Calculated properties

Bi₂Ag₃Cs₃ (No. 217) | r2SCAN+rVV10 | net moment: 0.00 μB/formula unit
Rh6In5Ga (Cmmm) | r2SCAN | net moment: 0.00 μB/formula unit
ZrBeN₂ (No. 14) | PBE | net moment: 0.00 μB/formula unit
SnIrCoMg (No. 216) | PBEsol+SOC | net moment: 0.3 μB/formula unit
CuVO3 (Fmmm) | r2SCAN+rVV10 | net moment: 0.00 μB/formula unit
Ge₆W₈Mo₃As₆Te₅Se₂S₁₅ (No. 143) | r2SCAN+rVV10 | net moment: 0.00 μB/formula unit
Li₄NaRb₂SbTe₂ (No. 139) | HSE06+D3 | net moment: 0.00 μB/formula unit
LiIrB (P63/mmc) | r2SCAN | net moment: 0.00 μB/formula unit
Sr2FeWO6 (P4cc) | r2SCAN+U | net moment: 0.00 μB/formula unit
V3ZnB8 (P6/mmm) | r2SCAN | net moment: 0.00 μB/formula unit
Zn₂Li₃SbO₆ (No. 12) | r2SCAN+rVV10 | net moment: 0.00 μB/formula unit
Bi₂Cr₂Ra (No. 139) | TPSS | net moment: 0.00 μB/formula unit
Pb₅Pd₃Nd₂ (No. 36) | r2SCAN (remark: 4f moments left out) | net moment: 0.00 μB/formula unit
Cs2NaTeBr6 (I4/mmm) | r2SCAN+rVV10 | net moment: 0.00 μB/formula unit
Ir₂Mn₄H₁₁ (No. 1) | r2SCAN | net moment: 0.00 μB/formula unit
Ta₂NaH₇ (No. 63) | PBE | net moment: 0.00 μB/formula unit
U₂La₅S₁₂ (No. 12) | r2SCAN+rVV10 | net moment: 0.00 μB/formula unit
Ti3Be3Al (Cmcm) | PBE | net moment: 0.00 μB/formula unit
La2Ni3MnPb4 (P-4m2) | HSE06 (remark: not the ground state) | net moment: 4.22 μB/formula unit
Sc11ThN12 (C2/m) | r2SCAN | net moment: 0.00 μB/formula unit
orthorhombic chromium vanadate | HSE06 (remark: not the ground state) | net moment: 3.0 μB/formula unit
CoFe₄V (No. 123) | r2SCAN | net moment: 10.45 μB/formula unit
magnesium orthotitanate (Mg₂TiO₄) (No. 148) | r2SCAN | net moment: 0.00 μB/formula unit
ThTi2H6 (Imm2) | r2SCAN | net moment: 0.00 μB/formula unit